According to r2SCAN, harmonic, at constant volume, alpha-BiNbO4 has a harmonic heat capacity C_V at 298 K (r2SCAN) of 117.6 J/(mol K). When BiNbO4 (phase not stated) is measured, the heat capacity is 121.3 J/(mol K) (298.15 K).
According to r2SCAN+rVV10, harmonic, at constant volume, KCu3As2 (C2/m) has a harmonic heat capacity C_V at 298 K (r2SCAN) of 143.4 J/(mol K).